* In2RuMg8 in No. 71: r2SCAN meta-GGA formation energy -0.1 eV/atom
* Pd2CoTi3Ge3 in No. 38: DFT (PBEsol) formation energy -0.7 eV/atom
* Zn2Pt3Fe in No. 123: r2SCAN meta-GGA formation energy -0.5 eV/atom
* GaIn2 in No. 140: r2SCAN meta-GGA formation energy 0.0 eV/atom
* BiNa4K2Sb in No. 187: r²SCAN+rVV10 formation energy -0.5 eV/atom
* Nb3Rh3Pd2 in Immm: r2SCAN meta-GGA formation energy -0.4 eV/atom
* Al2IrCu3Ta2 in No. 99: DFT (PBEsol) formation energy -0.3 eV/atom
* YGdRb2Te4 in No. 164: r²SCAN+rVV10 formation energy -1.6 eV/atom
* quadruple perovskite Fe4Cu3HoO12: r²SCAN+U formation energy -1.6 eV/atom
* FeCo5 in Cmmm: MACE-MPA-0 (machine-learned potential) formation energy 0.0 eV/atom
* sulvanite NbCu3Te4 in No. 215: DFT (PBEsol) formation energy -0.2 eV/atom
* Al2Se2BrCl in Cm: r²SCAN+rVV10 formation energy -1.2 eV/atom
* Am3Fr2O6 in No. 12: r2SCAN meta-GGA formation energy -2.6 eV/atom
* Sn2AgCa4Na in No. 166: r2SCAN meta-GGA formation energy -0.6 eV/atom
* Ba2SrMg in P4mm: r2SCAN meta-GGA formation energy 0.0 eV/atom
* ZnCd5MgTe7 in No. 160: PBEsol+D3 (remark: doubtful: it includes the strain energy of another functional's geometry) formation energy -0.3 eV/atom